Task: estimate the PBEsol+DMFT result for the VSn2 (101) surface (I4/mcm) (4.1 Å film).
Answer: γ 6.438 mJ/(mol K²)

Q: What does PBEsol+DMFT give for VW (Cmmm)?
A: The γ is 5.122 mJ/(mol K²).

Q: What does PBEsol+DMFT give for Sc2RuNi (P4/mmm) (at 5 GPa)?
A: The γ is 3.556 mJ/(mol K²).

Q: What does PBEsol+DMFT give for the SrLaCo (100) surface (Cmcm) (5.9 Å film) (remark: doubtful: a label or description may not fit the structure that was computed)?
A: The γ is 17.058 mJ/(mol K²).

Q: What does PBEsol+DMFT give for YFeB (P4/nmm) (+1% biaxial strain in the (001) plane)?
A: The γ is 11.064 mJ/(mol K²).

Task: estimate the PBEsol+DMFT result for CrIr3 (Pm-3m).
Answer: γ 17.832 mJ/(mol K²)

Task: estimate the PBEsol+DMFT result for MgNiSn2 (Cmmm).
Answer: γ 3.560 mJ/(mol K²)

Task: estimate the PBEsol+DMFT result for the SrRh2Ga2 (100) surface (I4/mmm) (4.3 Å film).
Answer: γ 5.660 mJ/(mol K²)

Q: What does PBEsol+DMFT give for AgCuO2 (Pmmm)?
A: The γ is 8.844 mJ/(mol K²).

Q: What does PBEsol+DMFT give for PtNi5 (Cmmm)?
A: The γ is 87.30 mJ/(mol K²).

Q: What does PBEsol+DMFT give for Ti2PtAl3 (Cmmm)?
A: The γ is 13.014 mJ/(mol K²).

Q: What does PBEsol+DMFT give for MoSi2 (P4/mmm)?
A: The γ is 5.367 mJ/(mol K²).
When MoSi2 (I4/mmm) is measured, the Sommerfeld coefficient is 0.57 mJ/(mol K²) (low-temperature specific heat).